CdIn4I6 [P4/mnc, no. 128] was studied in r2SCAN+rVV10, where its phonon free energy at 50 K equals 8 meV atom⁻¹, its phonon free energy at 100 K equals -5 meV atom⁻¹, its phonon free energy at 200 K equals -48 meV atom⁻¹, its phonon free energy at 298 K equals -103 meV atom⁻¹, its phonon free energy at 600 K equals -315 meV atom⁻¹ and its phonon free energy at 1000 K equals -658 meV atom⁻¹.

BiPt3O8 [P63mc, no. 186] was studied in r2SCAN, where its phonon free energy at 50 K equals 70 meV atom⁻¹, its phonon free energy at 100 K equals 68 meV atom⁻¹, its phonon free energy at 200 K equals 59 meV atom⁻¹, its phonon free energy at 298 K equals 43 meV atom⁻¹, its phonon free energy at 600 K equals -42 meV atom⁻¹ and its phonon free energy at 1000 K equals -209 meV atom⁻¹.